First-principles data

Crystal; Space group; Method; Drude plasma frequency [eV]; RMS Fermi velocity [×10⁵ m/s]; ρλ [×10⁻¹⁶ Ω m²]; ω_p,min [eV]; ħω_p (max) [eV]; Resistivity–mean free path product along the best axis [×10⁻¹⁶ Ω m²]
Ta5Cu; C2/m; r2SCAN meta-GGA; 4.70; 4.29; 10.2; 3.44; 5.78; 6.61
MoIrPt; Imm2; r2SCAN meta-GGA; 6.44; 6.32; 8.06; 4.21; 8.55; 4.54
Zr2CoGa3; Cm; r2SCAN meta-GGA; 1.74; 2.09; 36.5; 1.47; 1.99; 29.9
rhodium hafnium sulfide RhHf3S6; R-3; r2SCAN meta-GGA; 1.46; 2.31; 57.9; 1.22; 1.57; 50.3
Zr3Zn4In2; C2/m; r2SCAN meta-GGA; 3.35; 4.37; 20.3; 2.51; 4.46; 13.4
LaPd2SiP; I4mm; r2SCAN meta-GGA; 4.59; 6.20; 14.7; 4.18; 5.31; 11.9
yttrium gold indium germanide Y3AuIn3Ge2; P-62m; r2SCAN meta-GGA; 3.45; 4.39; 19.8; 3.00; 3.65; 18.2
Am4Se7S; P1; r2SCAN meta-GGA; 2.63; 2.51; 27.9; 1.15; 3.39; 21.6